crystal & theory & result \\
\hline
Pd (substrate)/Co₃/Re₂ (cap) strained by −1.5% & Quantum ESPRESSO (ultrasoft) & φ 5.38 eV; work of separation of the capping layer 5.40 J/m2 \\
Os/Co2/Re1/Cu2 at −0.8% strain & Quantum ESPRESSO (ultrasoft) & φ 4.41 eV; work of separation of the capping layer 5.93 J/m2 \\
NiO film on MnO/Ag(100) & VASP (PBE+U) & φ 4.20 eV; energy of ordering (ΔE_order) 29.2 meV; work per unit area to separate the interface into two free surfaces 0.453 J/m2 \\
Ag(100)|NiO|MgO at −0.5% strain & our DFT code (PBE) & φ 3.53 eV; energy of ordering (ΔE_order) 149 meV; 2D stress of the film 1.51 N/m; work per unit area to separate the interface into two free surfaces 0.846 J/m2 \\